| formula | symmetry | method | remark | result |
|---|---|---|---|---|
| monoclinic Zn2I5Cl | C2 | HSEsol | - | magnetic moment per formula unit 0.00 μB |
| K3FeF6 | Fm-3m | AM05 | other calculations of this phase find no net moment | total spin moment 5.0 μB/formula unit |
| monoclinic IrRb2O2F4 | C2/m | hybrid DFT (HSE06) | other calculations of this phase find no net moment | magnetic moment per formula unit 1.00 μB |
| cubic TaSnBaNaO6 | F-43m | hybrid DFT (HSE06) | - | magnetic moment 0.00 μB per formula unit |
| RbZnAlF6 | Imma | DFT (r2SCAN) | - | M_tot per f.u. 0.00 μB |
| triclinic Na12Ce7O21 | P1 | DFT (r2SCAN) | - | total magnetic moment per formula unit 0.00 μB |
| tetragonal intermetallic Hf4NbPtBi2 | I4/mcm | DFT (r2SCAN) | the magnetic order is undecided | total spin moment 0.79 μB per formula unit |
| TiF3 | Pm-3m | DFT (PBEsol) | - | magnetic moment per formula unit 1.0 μB |
| Sr3RuFe2Se9 | P-3m1 | DFT (r2SCAN) | another spin order may be lower | magnetic moment 11.45 μB per formula unit |
| tetragonal intermetallic NiCoPd6 | P4/mmm | DFT (PBEsol) | - | magnetic moment 4.33 μB/formula unit |
| orthorhombic silver manganese fluoride (AgMn2F5) | Imm2 | r2SCAN+U | - | magnetic moment 0.00 μB/formula unit |
| tetragonal cesium iron antimonide (CsFeSb) | P4/nmm | DFT (PBEsol) | - | magnetic moment 0.00 μB per formula unit |